Simulation summary

DFT-r2SCAN run on C15 YIr2(110) surface (Fd-3m), outermost layer a half-occupied layer of Ir, subsurface YIr finished: isotropic surface stress f (tensile positive) = 2.0 N/m